Computed values

r2SCAN run on Ga2Al4As3Sb3 in P3m1 finished: unit-cell volume (12 atoms) = 313.5 Å³
PBEsol run on Ni2CuIn5 in Imm2 finished: unit-cell volume (Z = 2) = 309.2 Å³
r2SCAN run on MoP₄TaW₂ in P6̄m2, no. 187 finished: unit-cell volume (Z = 1) = 118.1 Å³, volume per atom = 14.76 Å³
r²SCAN+U run on SrHgO2 in R-3m finished: unit-cell volume (hexagonal axes) = 242.6 Å³, number of formula units Z = 3